Calculated properties

When gadolinium sesquichloride (Gd2Cl3) (space group C2/m) (at 600 K) is calculated with r2SCAN+rVV10, the third-order anharmonic force in classically sampled thermal configurations as a percent of the harmonic force is 30, the four-phonon share of heat-carrying phonon scattering in per cent is 11 and the Wigner coherence term as a percentage of total κL is 7.

We ran DFT-r2SCAN on CuIrPt2 (space group R-3m) and found that its ⟨q_Bader⟩(Ir) is 0.08 e, its ⟨q_Bader⟩(Pt) is -0.20 e and its ⟨q_Bader⟩(Cu) is 0.33 e.

When magnesium telluride (MgTe) (space group Pm-3n) is calculated with r2SCAN+rVV10, the me* (DOS) is 0.27 m_0, the electron effective density of states (Nc) at 300 K is 3.5e+18 cm^-3, the energy separation between the two lowest conduction bands is 0.48 eV, the effective hole mass is 0.53 m_0, the mdh* is 5.5 m_0 and the effective valence band density of states (300 K) is 3.2e+20 cm^-3.

When lead(II) oxide (100) on a calcium magnesium nitride (0001) substrate is calculated with r2SCAN+rVV10, the W_sep is 0.376 J/m², the shortest nearest-neighbor distance across the interface is 3.12 angstrom and the potential step due to the interface dipole is -0.196 eV.

We ran DFT-r2SCAN on Ba2ClInO3 (space group P4/nmm) (at 300 K) and found that its κph ∥ a is 2.7 W m-1 K-1, its lattice thermal conductivity along the b axis is 2.7 W m-1 K-1 and its lattice thermal conductivity along the c axis is 0.93 W m-1 K-1.

We ran DFT-r2SCAN on Ag8Ga2Sn (space group Imm2) and found that its ⟨q_Bader⟩(Ag) is -0.10 e, its ⟨q_Bader⟩(Ga) is 0.28 e and its ⟨q_Bader⟩(Sn) is 0.26 e.

When thiodithiazyl dichloride (N2S3Cl2) (space group P21) is calculated with r2SCAN+rVV10 shifted to the HSE06 gap, the theoretical offset of the absorption onset above the band gap is 0.31 eV, the direct absorption edge (α = 10 μm⁻¹) is 2.67 eV, the direct contribution to the absorption coefficient at 589 nm is 0.00 per μm and the ideal solar cell efficiency η (thickness L = 0.5 μm, direct absorption) is 8.9 %.

We ran r2SCAN+U+rVV10 on CuI6MnV (space group P-1) and found that its theoretical E_gap is 0.14 eV.

When AcHgIO6 (space group P312) is calculated with r2SCAN shifted to the HSE06 gap, the direct absorption edge (α = 1 μm⁻¹) is 4.07 eV, the theoretical offset of the absorption onset above the band gap is 0.94 eV, the direct absorption edge (α = 10 μm⁻¹) is 5.01 eV, the direct contribution to the absorption coefficient at 589 nm is 0.00 per μm and the ideal solar cell efficiency η (thickness L = 0.5 μm, direct absorption) is 0.6 %.

When RbOH·3H2O (space group P21/c) is calculated with r2SCAN+rVV10, the me* (DOS) is 0.49 m_0, the electron effective density of states (Nc) at 300 K is 8.7e+18 cm^-3, the energy separation between the two lowest conduction bands is 1.42 eV, the effective hole mass is 12 m_0, the mdh* is 16 m_0 and the effective valence band density of states (300 K) is 1.6e+21 cm^-3.

We ran DFT-PBEsol on HgZnSSe (space group R3m) and found that its bulk modulus is 61 GPa.

We ran r2SCAN+rVV10 on Ag2CuFe (space group P4/mmm) and found that its density of states within about 0.2 eV of the Fermi energy is 0.527 states/eV per atom, its average vF is 5.993 10⁵ m/s, its spin polarization near EF is -49.07 % and its largest local spin magnetic moment μ_spin is 3.190 Bohr magnetons.